Simulation summary

According to HSE06, orthorhombic SrMgH2F2 [Cmc21] has a calculated band gap of 4.89 eV.